Simulation summary

compound & space group & functional & result \\
\hline
Ag2HfB2O6 & No. 12 & r²SCAN & unit cell volume (Z = 2) 258.3 Å³ \\
Al2Ti4CN & No. 164 & GGA-PBE & conventional cell volume (8 atoms) 108.9 Å³ \\
beta-CdP2 & P43212 & GGA-PBE & unit cell volume 573.8 Å³; number of atoms in the cell 24; volume per atom 23.91 Å³ \\
SnCSi & No. 156 & PET-OMAD-S (machine-learned potential) & unit cell volume 214.7 Å³; number of atoms in the cell 12 \\
GePbCSn & P3m1 & MACE-MPA-0 (machine-learned potential) & volume of the conventional unit cell 91.57 Å³; number of formula units Z 1; volume per atom 22.89 Å³ \\
In2Pd7Ca3 & No. 166 & r²SCAN & unit cell volume (hexagonal axes) 706.3 Å³; number of formula units Z 3; volume per atom 19.62 Å³ \\
Mg4Y4H & No. 123 & r²SCAN & cell volume 218.7 Å³; number of formula units Z 1; volume per atom 24.30 Å³ \\
InNi2Y2 & No. 71 & BEEF-vdW & unit cell volume (Z = 2) 204.9 Å³; volume per atom 20.49 Å³ \\
Zn2Hg3Te5 & No. 44 & r²SCAN & unit cell volume 650.2 Å³; number of formula units Z 2 \\
VNbHf2N4 & No. 8 & PET-MAD-S 1.6 (machine-learned potential) & unit cell volume 173.5 Å³; number of formula units Z 2 \\
SbGa4PAs4 & R3m & PET-MAD-S 1.6 (machine-learned potential) & unit-cell volume (hexagonal axes) 726.6 Å³; number of formula units Z 3; volume per atom 24.22 Å³ \\
Bi2Mg2Sr & No. 139 & r²SCAN+rVV10 & volume of the unit cell (Z = 2) 306.2 Å³ \\
Cs4US8C8N8 & No. 85 & r²SCAN+rVV10 & cell volume V (Z = 2) 1527 Å³ \\
AlIn2AsSb2 & No. 22 & r²SCAN & unit cell volume (Z = 4) 591.5 Å³ \\
Al2Cu3Ni2Nb & No. 156 & r²SCAN & volume of the unit cell (Z = 1) 105.7 Å³; volume per atom 13.22 Å³ \\
La5Ge3 & No. 193 & MACE-MPA-0 (machine-learned potential) & volume of the unit cell 478.8 Å³; number of atoms in the cell 16 \\
AlPt2Nb & No. 123 & MS-B86bl & unit-cell volume 60.35 Å³; number of formula units Z 1 \\
SnZn4Sr & No. 216 & r²SCAN & volume of the conventional unit cell 492.0 Å³; number of formula units Z 4 \\
1T-titanium disulphide & No. 164 & rev-vdW-DF2 & volume of the unit cell (3 atoms) 56.00 Å³ \\
Sc2Nb2Fe2SiGe3 & Cm & r²SCAN & unit cell volume 316.1 Å³; number of formula units Z 2 \\
AsSb3STe5 & No. 160 & LDA & conventional cell volume (hexagonal axes) 847.7 Å³; number of atoms in the cell 30 \\
B2C2N & No. 141 & r²SCAN & volume of the unit cell (20 atoms) 122.4 Å³ \\
BaO2 (barium dioxide) & No. 63 & GGA-PBEsol & volume of the conventional unit cell (Z = 4) 237.1 Å³ \\
LaPd2Hg3 & P6/mmm & r²SCAN & cell volume 132.1 Å³; number of formula units Z 1 \\
Ag6AsPS8 & No. 6 & PET-OMAD-S (machine-learned potential) & unit cell volume 338.9 Å³; number of formula units Z 1; volume per atom 21.18 Å³ \\
Zr4BN3 & No. 63 & r²SCAN & volume of the conventional unit cell 398.1 Å³; number of formula units Z 4; volume per atom 12.44 Å³ \\
Al9Ni3Gd & No. 155 & r²SCAN & unit cell volume (hexagonal axes, 78 atoms) 1246 Å³; volume per atom 15.97 Å³ \\
InZnPS & No. 160 & BLYP & conventional cell volume (hexagonal axes, 12 atoms) 304.0 Å³ \\
NaVO3 & R3c & r²SCAN+rVV10 & unit cell volume (hexagonal axes, Z = 6) 316.5 Å³; volume per atom 10.55 Å³ \\
Nb3AsP2 & No. 5 & GGA-PBEsol & conventional cell volume 385.9 Å³; number of atoms in the cell 24; volume per atom 16.08 Å³ \\
CuSiP2 & No. 122 & MS1 & cell volume (Z = 4) 285.0 Å³; volume per atom 17.81 Å³ \\
Nb2O5 (diniobium pentoxide) & No. 59 & GGA-PBEsol & volume of the unit cell (14 atoms) 194.1 Å³; volume per atom 13.87 Å³ \\